{"compound": "orthorhombic Ga₄Al₃N₃As₄", "space_group": "Imm2, no. 44", "method": "r²SCAN", "volume of the unit cell [Å³]": 474.9, "number of formula units Z": 2}
{"compound": "Sr2ZrGeO6", "space_group": "I4/m", "method": "r²SCAN", "volume of the unit cell [Å³]": 248.4, "number of atoms in the cell": 20}
{"compound": "orthorhombic CuMgGeO₄", "space_group": "Imma, no. 74", "method": "r²SCAN", "volume of the unit cell (Z = 4) [Å³]": 291.5}
{"compound": "monoclinic Ni₃Sb₂Te₂", "space_group": "Cm, no. 8", "method": "r²SCAN+rVV10", "volume of the unit cell [Å³]": 273.7, "number of formula units Z": 2}
{"compound": "AlB4N4P", "space_group": "Cm", "method": "rev-vdW-DF2", "volume of the unit cell (Z = 2) [Å³]": 225.1}
{"compound": "tetragonal HfSnGeO₆", "space_group": "P4₂nm, no. 102", "method": "r²SCAN", "volume of the unit cell [Å³]": 203.2, "number of atoms in the cell": 18}
{"compound": "LiMgPdSn-type TiFeCoSn", "method": "PBEsol", "volume of the unit cell (Z = 4) [Å³]": 214.4}
{"compound": "HfPd5", "space_group": "P-62m", "method": "r²SCAN", "volume of the unit cell (6 atoms) [Å³]": 93.36}
{"compound": "Hf3NbTi2C6", "space_group": "C2/m", "method": "PET-MAD-S 1.6 (machine-learned potential)", "volume of the unit cell [Å³]": 275.9, "number of formula units Z": 2}
{"compound": "Cu3Co", "space_group": "R-3m", "method": "PBEsol", "volume of the unit cell (hexagonal axes) [Å³]": 133.4, "number of atoms in the cell": 12}
{"compound": "triclinic C₂H₃N₃O₄SZn", "space_group": "P-1, no. 2", "method": "r²SCAN+rVV10", "volume of the unit cell (Z = 4) [Å³]": 583.5}
{"compound": "tetragonal BaSrHf₂O₆", "space_group": "P4/mmm, no. 123", "method": "PBEsol", "volume of the unit cell [Å³]": 140.4, "number of formula units Z": 1}
{"compound": "hexagonal AlB₃As₄", "space_group": "P-6m2, no. 187", "method": "GFN1-xTB (tight binding)", "remark": "doubtful: it relaxed to a cell whose proportions differ from the given one's by over 8%", "volume of the unit cell (8 atoms) [Å³]": 146.9}
{"compound": "CsIn3As2Se2", "space_group": "I-4m2", "method": "r²SCAN+rVV10", "volume of the unit cell (Z = 2) [Å³]": 488.2}
{"compound": "trigonal Mo₂Ru₂CAs₃", "space_group": "P3m1, no. 156", "method": "PET-MAD-S 1.6 (machine-learned potential)", "volume of the unit cell (Z = 1) [Å³]": 111.7}
{"compound": "tetragonal Cs₂Cd₂PBi", "space_group": "P4mm, no. 99", "method": "PBEsol", "volume of the unit cell [Å³]": 196.8, "number of formula units Z": 1, "volume per atom [Å³]": 32.80}
{"compound": "tetragonal MnFe", "space_group": "P4/mmm, no. 123", "method": "r²SCAN", "remark": "doubtful", "volume of the unit cell [Å³]": 20.33, "number of formula units Z": 1}
{"compound": "orthorhombic BaCuScTe₃", "space_group": "Cmcm, no. 63", "method": "r²SCAN", "volume of the unit cell [Å³]": 710.2, "number of atoms in the cell": 24, "volume per atom [Å³]": 29.59}
{"compound": "ClF3", "space_group": "Pnma", "method": "r²SCAN+rVV10", "volume of the unit cell (Z = 4) [Å³]": 221.1}
{"compound": "monoclinic Fe₄CoSe₈", "space_group": "C2/m, no. 12", "method": "r²SCAN", "volume of the unit cell (26 atoms) [Å³]": 470.4, "volume per atom [Å³]": 18.09}
{"compound": "trigonal B₅PSe₂S₂", "space_group": "P3m1, no. 156", "method": "r²SCAN", "volume of the unit cell (Z = 1) [Å³]": 148.5}
{"compound": "C7H7ClO4", "space_group": "P-1", "method": "r²SCAN+rVV10", "volume of the unit cell (Z = 2) [Å³]": 372.8}
{"compound": "rhombohedral TlCd₂BO₃BrCl", "space_group": "R3, no. 146", "method": "Hartree-Fock", "volume of the unit cell (hexagonal axes, 27 atoms) [Å³]": 769.7}
{"compound": "alpha-LiMgP", "method": "rSCAN", "volume of the unit cell (Z = 4) [Å³]": 213.0}
{"compound": "trigonal Ba₃Sn₂RuO₉", "space_group": "P-3m1, no. 164", "method": "PBEsol", "volume of the unit cell [Å³]": 205.4, "number of formula units Z": 1, "volume per atom [Å³]": 13.69}
{"compound": "tetragonal LaBiAl₂O₆", "space_group": "P4/mmm, no. 123", "method": "MACE-MPA-0 (machine-learned potential)", "volume of the unit cell [Å³]": 110.9, "number of atoms in the cell": 10}
{"compound": "monoclinic Tl₂HgCl₈", "space_group": "C2/m, no. 12", "method": "r²SCAN+rVV10", "volume of the unit cell [Å³]": 599.3, "number of atoms in the cell": 22}
{"compound": "triclinic (P₄S₄)(NH₃)₂", "space_group": "P1, no. 1", "method": "r²SCAN+D4", "volume of the unit cell [Å³]": 265.9, "number of formula units Z": 1}
{"compound": "rhombohedral Ca₂LaAg₂Al₇", "space_group": "R-3m, no. 166", "method": "SevenNet-0 (machine-learned potential)", "volume of the unit cell (hexagonal axes) [Å³]": 743.9, "number of atoms in the cell": 36}
{"compound": "B4 zinc oxide", "method": "PBEsol", "volume of the unit cell (4 atoms) [Å³]": 47.16, "volume per atom [Å³]": 11.79}
{"compound": "tetragonal CdIn₂GeN₄", "space_group": "I-42m, no. 121", "method": "r²SCAN+rVV10", "volume of the unit cell (Z = 2) [Å³]": 227.0}
{"compound": "tetragonal ordered Hg₀.₅Cd₀.₅Se", "space_group": "I-42d, no. 122", "method": "r²SCAN+rVV10", "volume of the unit cell [Å³]": 459.0, "number of atoms in the cell": 16}